DFT results

Calculations on HfO2 (Pa-3) with DFT-PBEsol yield a cell volume (Z = 4) of 134.7 Å³.